Computed values

At the HSE06 level, Ba2MgFe2B2P4O18 (P-1) shows a highest Fe on-site moment magnitude within atom-centered spheres of 3.39 μB. According to PBEsol, for the best-conducting or the mean polarisation, Mo5Ge3 (I4/mcm) (wavelength: 250, thickness: 10) (remark: above a zero of ε1 at 0.41 eV that is too damped to count) has a lowest plasmon excitation energy (polarization-averaged or polarized along the best-conducting direction) of 21.51 eV. At the r²SCAN with HSE06 band edges level, V_Sn in Zn2Sn2AsP3 (C2) (Δμ at the growth limit of lowest defect ΔH_f) (remark: further charges may be stable) shows an energy of defect formation with the Fermi level at the gap centre of 1.85 eV. At the r²SCAN level, Mn2Fe2Ru (C2/m) shows a DOS at the Fermi level of 0.60 per eV per atom. According to r²SCAN+rVV10, CsBiZn2Cl8 (R-3) has a magnitude of e²qQ/h at the Bi site of 4.68 MHz, a position of the highest-frequency peak in the bismuth NQR spectrum of 0.780 MHz, an EFG tensor eigenvalue V_zz for Zn of -5.13 ×10²¹ V/m², an asymmetry parameter of the electric field gradient at Zn of 0.00, a magnitude of e²qQ/h at the Zn site of 15.1 MHz and a position of the highest-frequency peak in the zinc NQR spectrum of 4.54 MHz. At the r²SCAN+U level, Al4VO7 (Cmcm) shows a bulk modulus B_0 of 132 GPa. At the r²SCAN+U+rVV10 level, RbCo2Cl6 (C2/c) shows a formation energy relative to the convex hull of 140 meV atom⁻¹ and a density of 2.74 g/cm^3. At the r²SCAN level, Sr4Pd5P5 (Cmcm) shows a Drude plasma frequency of 3.16 eV, an RMS Fermi velocity of 4.77 ×10⁵ m/s, a ρ·λ of 26.1 ×10⁻¹⁶ Ω m², a smallest principal plasma frequency of 2.21 eV, a highest plasma frequency ω_p in any direction of 4.27 eV and a ρλ along the most favorable axis of 15.1 ×10⁻¹⁶ Ω m². At the r²SCAN level, EuNi2 (Fd-3m) shows an ε_2^inter(3 eV) of 15 and an ε_2^inter(5 eV) of 7.9. According to r²SCAN+D3(BJ), AgC4N3 (silver(I) tricyanomethanide) (Ima2) (P = 6 GPa) has a volume per atom of 12.4 Å^3/atom. At the r²SCAN level, CdPdF6 (R-3) shows an EFG tensor eigenvalue V_zz for Cd of -1.46 ×10²¹ V/m², an asymmetry parameter of the electric field gradient at Cd of 0.00, an EFG tensor eigenvalue V_zz for F of 22.2 ×10²¹ V/m² and an asymmetry parameter of the electric field gradient at F of 0.21. At the r²SCAN level, W7Ge3 (P21/m) shows a magnetization M of 0.00 μB/atom. At the r²SCAN level, CuZnHgBSe4 (I-4) (uniaxial strain ∥ [100]: +0.5%) shows a hole effective mass (harmonic mean over directions) of 0.298 m₀, a strain energy per atom of 0.091 meV atom⁻¹ and a uniaxial stress (+ tensile, − compressive) of 0.300 GPa. At the r²SCAN level, Sc3Ag2Au (P4/mmm) shows a reflectivity for light of wavelength 450 nm of 36 %, a reflectivity for light of wavelength 550 nm of 29 %, a reflectivity for light of wavelength 633 nm of 46 % and a reflectivity for light of wavelength 650 nm of 49 %. According to r²SCAN+rVV10, LiAl3Sb2Te2 (P-4m2) (temperature: 300) has a lattice thermal conductivity along the most conductive direction at 300 K (BTE, r2SCAN) of 17.88 W/(m K), an isotropic average of the lattice thermal conductivity tensor at 300 K without isotopic disorder (phonon Boltzmann equation, r2SCAN meta-GGA) of 14.71 W/(m K), a four-phonon scattering fraction for heat-carrying modes at 300 K from the Boltzmann transport equation with r2SCAN of 19.3 %, a MFP below which phonons contribute 50% of κ_lat at 300 K (r²SCAN, BTE) of 79.3 nm, a lattice contribution to the thermal conductivity along a at 300 K (Boltzmann transport, r2SCAN functional) of 17.88 W/(m K) and a lattice thermal conductivity along the b axis at 300 K (BTE, r2SCAN) of 17.88 W/(m K). At the r²SCAN level, Sc3AgAl2 (P4/mmm) (cell parameters taken from Sc3CuAl2) shows a wavenumber of the lowest-lying optical phonon at the Brillouin zone centre (negative if imaginary) of 101.1 1/cm.